Simulation summary

With HSE06, we obtain for CdO (#216) a calculated energy gap of 0.99 eV. In experiments on CdO (phase not stated), the band gap is 0.84 eV (low-temperature data where available).

Calculations on WTeS on PtTe2 with r2SCAN+rVV10 yield a binding energy between the layers of 16.3 meV/Å², an interlayer spacing of 3.52 Å and an interfacial dipole shift of 0.137 eV.

Calculations on a-Si₀.₈₉B₀.₁₁O₀.₅₆₄N₀.₉₂₁ with r²SCAN (remark: a learned potential made the glass) yield an ε_s of 6.657.

Calculations on FeAlTiO5 (Cmc21) (at 300 K) with r2SCAN+U yield a wavenumber below which modes carry 50% of the heat in a polycrystal with 100 nm grains of 110 cm^-1 and a wavenumber below which modes carry 90% of the heat in a polycrystal with 100 nm grains of 291 cm^-1.

With rVV10, we obtain for hexagonal BN (+2.4% [11-20]/[0001] shear strain) a lowest ω_opt(Γ) (< 0 if imaginary) of 46.10 cm^-1.

With r2SCAN with HSE06 band edges, we obtain for Cl on S's site in Zn3P2S8 (P-4n2) (site 8i at 0.03 0.24 0.37, in the growth that favours it most) (remark: further charges may be stable) a formation energy for E_F in the middle of the band gap of 1.47 eV.

Calculations on YHfCu₂Sn₂ (#164) with r²SCAN yield a mean atomic volume of 20.1 Å3/atom.

Calculations on CdZn3Se4 (R3m) (+2.4% biaxial strain in the (11-20) plane) with Stillinger-Weber (force field) yield a lowest ω_opt(Γ) (< 0 if imaginary) of 50.73 cm^-1.